Calculated properties

We ran r²SCAN on PuIn2 intermetallic (Fd-3m) (remark: another spin order may be lower) and found that its magnetic moment per formula unit is 5.95 μB. We ran r²SCAN on Ni2CoGa (C2/m) and found that its magnetic moment per formula unit is 2.3 μB.